Within r2SCAN, LaRh2Bi2 (P21/m) is found to have a bulk resistivity times mean free path along the axis where the product is largest of 32.8 ×10⁻¹⁶ Ω m².